Crystal  Symmetry  Method  Theoretical onset above band gap [eV]  Onset of direct absorption at 10 per μm [eV]  Efficiency of an ideal solar cell 0.5 μm thick by direct absorption [%]
triclinic KAg2CeCl8  P-1  r2SCAN+rVV10 shifted to the HSE06 gap  0.00  0.48  13.6